Nb2WSe2S4 (Cm); r2SCAN+rVV10; Nb–S nearest-neighbor distance 2.47 Å; W–Se nearest-neighbor distance 2.53 Å
Mg3Ru2 (P4132); r2SCAN, from the Fermi surface; mean plasma frequency 2.13 eV
PbGe3O8 (C2/m); SCAN; electron effective mass 0.18 m_e
Sr3Sc2IrO9 (P-3m1); r2SCAN shifted to the HSE06 gap; refractive index at 589 nm (E ⊥ c) 4.32; index of refraction for c-polarized light (589 nm) 3.26
La3Sn4Bi (I4/mcm); r2SCAN; Re εr at 633 nm wavelength 3.6; imaginary part of the relative permittivity at 633 nm 21
Ag(C4H4N2)(NO2) (C2/c); r2SCAN+rVV10 shifted to the HSE06 gap; refractive index (589 nm, 34° from c) 1.65; refractive index along the b axis at 589 nm 1.99; principal refractive index at 589 nm (40° from a) 2.08
ZrCr3Al2C2 (P3m1); PET-OMat-S (machine-learned potential); single-crystal elastic constant C44 115.1 GPa; ν_VRH 0.213; longitudinal acoustic velocity (polycrystalline average) 7.028 km/s; polycrystalline shear wave velocity 4.246 km/s; elastic-constant Debye temperature TD 600.2 K
TlGaAl2As4 (I-42m); r2SCAN+rVV10; magnetization M 0.00 μ_B/atom
In2Nb3F9(001) surface (C2/m), 2 In termination above 5 F; r2SCAN; surface energy 0.12 J/m^2
Sc3Pt2AuIn3 (P-62m); r2SCAN; B0 116 GPa
ZrCuAl (P-62m); r2SCAN; B0 132 GPa
UScPo3 (Cmcm); r2SCAN+rVV10; formation energy -0.93 eV atom⁻¹
GaCrTeO6 (P42nm); HSE06; computed bandgap energy 3.49 eV
HgRhF6 (R-3); vdW-DF-cx; N(E) within ~0.2 eV of EF 0.783 states/eV per atom; degree of spin polarisation around EF -91.22 %; maximum atom-resolved spin moment 0.610 μ_B
PdAu2In (P4/mmm); HSE06; average volume per atom 17.5 A^3/atom
Ba2Ca2As2O (I4/mmm); HSE06; single-crystal elastic constant C13 21.89 GPa; single-crystal elastic constant C33 82.72 GPa; single-crystal elastic constant C44 26.02 GPa; ν_VRH 0.216; longitudinal acoustic velocity (polycrystalline average) 4.528 km/s; polycrystalline shear wave velocity 2.724 km/s
Ba4PdRe2O12 (C2/m); r2SCAN; electron occupation of the 5p subshell per barium atom 5.9; barium 5p band centre (filled states only, valence band top at zero) -11.48 eV; electron occupation of the 4d subshell per palladium atom 8.5; palladium 4d band centre (filled states only, valence band top at zero) -1.90 eV; electron occupation of the 5d subshell per rhenium atom 3.9; rhenium 5d band centre (filled states only, valence band top at zero) -5.80 eV
Fm-3m BaO(100) on P63/mmc CuScO2(11-20); r2SCAN+rVV10 with HSE06 band edges; VBO (BaO relative to CuScO2) -0.892 eV; CBO (BaO relative to CuScO2) -1.32 eV
CuSc6S4 (Cmcm); r2SCAN; partial DOS of Cu 3d states at EF per eV and Cu atom 0.13; partial DOS of Sc 3d states at EF per eV and Sc atom 0.78; partial DOS of S 3p states at EF per eV and S atom 0.057
Dy(IO3)3 (P21/c), O vacancy, site 4e at 0.22 0.21 0.82, in equilibrium with the phases into which the crystal would decompose; r2SCAN with HSE06 band edges (remark: further charges may be stable); defect formation energy at mid-gap 1.71 eV
Ni3Cu3Ga2 (Pmmm); MACE-MPA-0 (machine-learned potential); B0 151 GPa
Ta2Mn4Al3C3 (C2/c); r2SCAN; mean atoms-in-molecules (AIM) charge on Ta 1.37 e; mean atoms-in-molecules (AIM) charge on Mn 0.07 e; mean atoms-in-molecules (AIM) charge on Al 0.58 e; mean atoms-in-molecules (AIM) charge on C -1.58 e
In4P2AsSb (I-42m); PBEsol; B0 56 GPa
GeSiSe3 (C2/m); r2SCAN+rVV10; E_hull 63 meV atom⁻¹; crystal binding energy relative to isolated atoms 3.73 eV atom⁻¹; mass density 4.45 g cm⁻³
NiPd5Al6 (Immm); r2SCAN; imaginary part of the interband dielectric function at 3 eV 11; imaginary part of the interband dielectric function at 5 eV 6.0
Ag2ZnSnTeS3 (Cm); r2SCAN+rVV10 shifted to the HSE06 gap; refractive index along the b axis at 589 nm 2.45; principal refractive index at 589 nm (17° from a) 2.92; refractive index (589 nm, 50° from c) 3.14
BiMgO2F (P4mm), electron carriers; r2SCAN + SOC; (S²σ/τ)_max at T = 300 K 2.6 ×10¹⁰ W/(m K² s); (S²σ/τ)_max at T = 600 K 7.3 ×10¹⁰ W/(m K² s); (S²σ/τ)_max at T = 900 K 13 ×10¹⁰ W/(m K² s)
Ni5ZnTe (P4/mmm); r2SCAN; unscreened plasma frequency 2.23 eV; vF,rms 2.56 ×10⁵ m/s; product of electrical resistivity ρ and carrier mean free path λ 29.3 ×10⁻¹⁶ Ω m²; smallest principal plasma frequency 2.05 eV; largest principal plasma frequency 2.54 eV; ρ0λ along the best axis 27.2 ×10⁻¹⁶ Ω m²
Cu3AsSe3S (R3m); PBEsol; N(E) within ~0.4 eV of EF 0.456 states/eV per atom; GH 21.37 GPa; Young's modulus E in the Hill approximation 58.58 GPa; highest Γ-point phonon frequency of the simulation cell 310.0 1/cm; mixing enthalpy with respect to P-43m Cu3AsS4 and P-43m Cu3AsSe4 3.676 meV atom⁻¹; ν_VRH 0.370
SrAuIn (P-6m2); r2SCAN; unscreened plasma frequency 5.12 eV; vF,rms 7.26 ×10⁵ m/s; product of electrical resistivity ρ and carrier mean free path λ 14.6 ×10⁻¹⁶ Ω m²; smallest principal plasma frequency 4.99 eV; largest principal plasma frequency 5.19 eV; ρ0λ along the best axis 14.4 ×10⁻¹⁶ Ω m²
Ca5Te4Se (Immm), T = 300 K; r2SCAN+rVV10; frequency at 50% cumulative lattice thermal conductivity 45 1/cm; frequency at 90% cumulative lattice thermal conductivity 86 1/cm
cubic Au(111)/rhombohedral KLaTe2(10-14); r2SCAN+rVV10 with HSE06 band edges (remark: this method failed a lab check: a barrier's change between two metals on one substrate); Schottky barrier Φn 0.980 eV; Schottky barrier Φp 0.979 eV